Simulation summary

Within r2SCAN meta-GGA, Al₃Ba in Cmcm is found to have a unit cell volume (16 atoms) of 420.0 Å³. Within MACE-MPA-0 (machine-learned potential), PdLi₂H₄ in I4/mmm is found to have a cell volume of 137.5 Å³ and a number of atoms in the cell of 14. Within PET-OMat-S (machine-learned potential), In₄CuCo₂ in C2/m (remark: doubtful: it relaxed to a cell whose proportions differ from the given one's by over 8%) is found to have a cell volume V of 260.3 Å³ and a number of formula units Z of 2. Within r2SCAN meta-GGA, HfMgLi₂S₄ in I4̄m2 is found to have a unit cell volume of 280.8 Å³ and a number of atoms in the cell of 16. BaSrCuO3 in Imm2 was studied in r2SCAN meta-GGA, where its volume of the conventional unit cell (12 atoms) equals 189.8 Å³. PtIr₃Ge₄ in P4/mmm was studied in r2SCAN meta-GGA, where its cell volume equals 118.1 Å³ and its number of atoms in the cell equals 8. Within DFT (PBEsol), AuCs₂F₄ in I4/mmm is found to have a volume of the unit cell of 302.7 Å³ and a number of formula units Z of 2. Within r2SCAN meta-GGA, AgYOTe in P4/nmm is found to have a volume of the unit cell (8 atoms) of 163.4 Å³ and a volume per atom of 20.42 Å³. ScLaBa₂O₅ in Ima2 was studied in r2SCAN meta-GGA, where its cell volume V equals 625.7 Å³ and its number of formula units Z equals 4. Zn₂Sr₃Sb₄ in C2/m was studied in r2SCAN meta-GGA, where its unit cell volume equals 542.9 Å³, its number of formula units Z equals 2 and its volume per atom equals 30.16 Å³. Within r²SCAN+SOC, GaCuPdCa in R3m is found to have a cell volume V (hexagonal axes, Z = 3) of 237.5 Å³ and a volume per atom of 19.79 Å³. Within DFT-LDA, LaCuOS in P4/nmm is found to have a cell volume (8 atoms) of 126.5 Å³. ZnAs₂ in P2₁/c was studied in r2SCAN meta-GGA, where its unit-cell volume (24 atoms) equals 559.2 Å³. AlMn₂Na₅F₁₂ in P1̄ was studied in r²SCAN+U, where its volume of the unit cell (20 atoms) equals 244.8 Å³. zircon-type HfSiO₄ was studied in HSE06 hybrid DFT, where its unit cell volume equals 259.0 Å³ and its number of atoms in the cell equals 24. Within r²SCAN+U, V4O9 in Pnma is found to have a unit-cell volume of 604.2 Å³ and a number of formula units Z of 4. Ni₄Ti₃As₄ in P4̄3m was studied in r2SCAN meta-GGA, where its cell volume V (Z = 1) equals 171.8 Å³. BiCs₂Sb₂ in Fmmm was studied in r²SCAN+rVV10, where its conventional cell volume (40 atoms) equals 1900 Å³. Within MACE-MPA-0 (machine-learned potential), VB in P2₁/m is found to have a cell volume V (Z = 2) of 36.63 Å³. Within DFT (PBE), In₂AgKSe₄ in I4̄ is found to have a unit cell volume of 514.7 Å³ and a number of atoms in the cell of 16. Within DFT (PBEsol), Ta₂Mg₃CaN₆ in P1 is found to have a volume of the unit cell of 166.2 Å³ and a number of formula units Z of 1. Within r2SCAN meta-GGA, AlZnAg₃Mg in Cmcm is found to have a unit cell volume (24 atoms) of 397.2 Å³ and a volume per atom of 16.55 Å³. Within rev-vdW-DF2, C₂₀H₈N₂S₄ in P2₁ is found to have a unit cell volume (Z = 2) of 812.3 Å³. PtSn₂ZrS₈ in P3m1 was studied in rev-vdW-DF2, where its conventional cell volume (Z = 1) equals 260.7 Å³ and its volume per atom equals 21.73 Å³.